Calculated properties

r2SCAN+rVV10 predicts that monoclinic ZnRb₂GeTe₄ (C2/c) has a ΔHf of -0.71 eV/atom.